Computed values

We ran LAK on ordered Sc<sub>0.75</sub>Al<sub>0.25</sub>N (I4/mmm) ((001) in-plane biaxial strain of +1%) and found that its electron effective mass m* is 0.31 m_0. We ran r2SCAN meta-GGA on NaCuHfSeS<sub>2</sub> (Cmcm) and found that its electron effective mass m* is 0.69 m_0. We ran r²SCAN+D4 on 3R-WSe<sub>2</sub> and found that its electron effective mass m* is 0.57 m_0. We ran DFT (PBEsol) on GeSi<sub>2</sub>O<sub>6</sub> (C2) (-4.5% biaxial strain in (001), no Poisson relaxation) and found that its electron effective mass m* is 0.50 m_0. When the silver iodide AgI (R3m) is calculated with r²SCAN+D4, the electron effective mass m* is 0.26 m_0. In the lab, AgI (phase not stated) shows an electron mass of 0.53 m_e (weighted average over directions). We ran DFT (PBEsol) on ordered Mg<sub>0.5</sub>Cd<sub>0.5</sub>GeO<sub>3</sub> (R3) and found that its electron effective mass m* is 0.26 m_0. We ran LDA+U on Zn2SiO4 (Fd-3m) and found that its electron effective mass m* is 0.33 m_0. We ran GFN1-xTB (tight binding) on wurtzite GeC (P63mc) (at 4.5 GPa) and found that its electron effective mass m* is 0.37 m_0. When antifluorite Li<sub>2</sub>Te (Fm-3m) (under uniaxial strain of +2.4% in the [111] direction) is calculated with DFT-LDA, the electron effective mass m* is 0.35 m_0. We ran r2SCAN meta-GGA on B2 RbI and found that its electron effective mass m* is 0.30 m_0. Experimentally, RbI (Fm-3m) has an electron mass of 0.72 m_e (polaron mass, low temperature, cyclotron resonance). When the hafnium platinum silicide HfPtSi (F-43m) ((001) in-plane biaxial strain of +1.2%) is calculated with AM05+SOC (remark: doubtful), the electron effective mass m* is 1.11 m_0. We ran optB88-vdW on InAl2N3 (I-4m2) (-1.5% biaxial strain in the (001) plane) and found that its electron effective mass m* is 0.22 m_0.